* tetragonal AgGeInTe4 in I-4: r2SCAN and r2SCAN+rVV10 (remark: signs depend on the cell's orientation) linear electrooptic coefficient r41 (ionic term) -1.00 pm/V, linear electrooptic coefficient r63 (ionic term) -0.33 pm/V, linear electrooptic coefficient r51 (ionic term) 1.36 pm/V, linear electrooptic coefficient r13 (ionic term) 0.19 pm/V
* alpha-boron trioxide: DFT-r2SCAN (remark: signs depend on the cell's orientation) linear electrooptic coefficient r11 (ionic term) 0.20 pm/V, linear electrooptic coefficient r41 (ionic term) -0.28 pm/V
* tetragonal Li8N2Se in I4_1md: DFT-r2SCAN (remark: signs depend on the cell's orientation) linear electrooptic coefficient r13 (ionic term) 0.65 pm/V, linear electrooptic coefficient r33 (ionic term) 0.13 pm/V, linear electrooptic coefficient r51 (ionic term) 0.23 pm/V
* triclinic Al2S3SeZn in P1: DFT-r2SCAN (remark: signs depend on the cell's orientation) linear electrooptic coefficient r41 (ionic term) 0.31 pm/V, linear electrooptic coefficient r52 (ionic term) 0.28 pm/V, linear electrooptic coefficient r63 (ionic term) 0.15 pm/V, linear electrooptic coefficient r51 (ionic term) -0.08 pm/V, linear electrooptic coefficient r53 (ionic term) 0.06 pm/V, linear electrooptic coefficient r11 (ionic term) 0.11 pm/V
* hexagonal CuLa3Se7Sn in P6_3: r2SCAN and r2SCAN+rVV10 (remark: signs depend on the cell's orientation) linear electrooptic coefficient r51 (ionic term) -0.10 pm/V, linear electrooptic coefficient r13 (ionic term) 0.63 pm/V, linear electrooptic coefficient r41 (ionic term) 0.13 pm/V, linear electrooptic coefficient r33 (ionic term) -0.90 pm/V
* orthorhombic GeHgSe4Sr in Ama2: r2SCAN and r2SCAN+rVV10 (remark: signs depend on the cell's orientation) linear electrooptic coefficient r33 (ionic term) -1.86 pm/V, linear electrooptic coefficient r23 (ionic term) -0.14 pm/V, linear electrooptic coefficient r13 (ionic term) -0.51 pm/V, linear electrooptic coefficient r42 (ionic term) -0.06 pm/V, linear electrooptic coefficient r51 (ionic term) 1.53 pm/V
* orthorhombic zinc germanium nitride in Pna2_1: DFT-r2SCAN (remark: signs depend on the cell's orientation) linear electrooptic coefficient r51 (ionic term) -0.13 pm/V, linear electrooptic coefficient r42 (ionic term) -0.18 pm/V, linear electrooptic coefficient r33 (ionic term) 0.45 pm/V, linear electrooptic coefficient r23 (ionic term) -0.40 pm/V, linear electrooptic coefficient r13 (ionic term) -0.38 pm/V
* monoclinic HIO4Zn in Cc: r2SCAN and r2SCAN+rVV10 (remark: signs depend on the cell's orientation) linear electrooptic coefficient r42 (ionic term) 3.37 pm/V, linear electrooptic coefficient r31 (ionic term) -3.16 pm/V, linear electrooptic coefficient r23 (ionic term) 2.22 pm/V, linear electrooptic coefficient r13 (ionic term) 2.61 pm/V, linear electrooptic coefficient r33 (ionic term) 1.43 pm/V, linear electrooptic coefficient r21 (ionic term) -2.14 pm/V
* CdIn2Se4 in I-42m: r2SCAN and r2SCAN+rVV10 (remark: signs depend on the cell's orientation) linear electrooptic coefficient r41 (ionic term) 0.52 pm/V, linear electrooptic coefficient r63 (ionic term) 0.61 pm/V
* triclinic Ag2AsCuO4 in P1: DFT-r2SCAN (remark: signs depend on the cell's orientation) linear electrooptic coefficient r11 (ionic term) -6.31 pm/V, linear electrooptic coefficient r53 (ionic term) -3.34 pm/V, linear electrooptic coefficient r62 (ionic term) -0.57 pm/V, linear electrooptic coefficient r31 (ionic term) -8.30 pm/V, linear electrooptic coefficient r22 (ionic term) 5.54 pm/V, linear electrooptic coefficient r42 (ionic term) 0.95 pm/V